When F35 K16 Mg9 N1 Sr2 [Imm2] is calculated with r2SCAN+rVV10, the unit-cell volume (126 atoms) is 1830 Å³ and the volume per atom is 14.52 Å³.
When Si2P4O3F2 [P-1] is calculated with r2SCAN+rVV10, the cell volume (Z = 4) is 752.4 Å³ and the volume per atom is 17.10 Å³.
We ran MACE-MPA-0 (machine-learned potential) on ordered WGe0.5Si1.5 [Imma] and found that its unit cell volume is 334.3 Å³, its number of atoms in the cell is 24 and its volume per atom is 13.93 Å³.
When indium gallium aluminum nitride (In3GaAl2N6) [Cm] is calculated with DFT-PBEsol, the unit cell volume is 311.7 Å³, the number of formula units Z is 2 and the volume per atom is 12.99 Å³.
We ran DFT-r2SCAN on NbTa2W3 intermetallic [Cmm2] and found that its cell volume is 202.2 Å³, its number of formula units Z is 2 and its volume per atom is 16.85 Å³.
When CeSi2 [I41/amd] is calculated with DFT-r2SCAN, the unit cell volume (Z = 4) is 244.0 Å³ and the volume per atom is 20.33 Å³.
When Ag4Cu5 intermetallic [I4/mmm] is calculated with MACE-MPA-0 (machine-learned potential), the cell volume V (18 atoms) is 265.4 Å³.
We ran MACE-MPA-0 (machine-learned potential) on indium niobate (InNbO4) [C2/m] and found that its unit cell volume (24 atoms) is 357.1 Å³.
We ran DFT-PBEsol on ordered AlP0.5As0.5 [Pmc21] and found that its cell volume is 172.8 Å³ and its number of atoms in the cell is 8.
When Au2 Cu1 S4 Sb1 [I-42m] is calculated with DFT-HSE06, the volume of the unit cell is 356.2 Å³, the number of formula units Z is 2 and the volume per atom is 22.26 Å³.
We ran DFT-PBEsol on C2 Si2 Sn1 Ti1 [P3m1] and found that its conventional cell volume (Z = 2) is 179.9 Å³.
When rock-salt niobium monocarbide is calculated with WC, the cell volume V (Z = 4) is 89.26 Å³ and the volume per atom is 11.16 Å³.
We ran HSEsol on Y-124 (Y-124) and found that its conventional cell volume is 395.1 Å³ and its number of formula units Z is 2.
When FeNiBe2 intermetallic [P4/mmm] is calculated with DFT-r2SCAN, the volume of the unit cell is 36.36 Å³ and the number of formula units Z is 1.
When lanthanum scandium fluoride (LaScF6) [Fm-3m] is calculated with r2SCAN+U, the volume of the unit cell is 660.8 Å³ and the number of formula units Z is 4.
We ran DFT-PBEsol on zinc indium tin antimonide (ZnIn2SnSb4) [Amm2] and found that its unit cell volume (Z = 2) is 524.2 Å³ and its volume per atom is 32.76 Å³.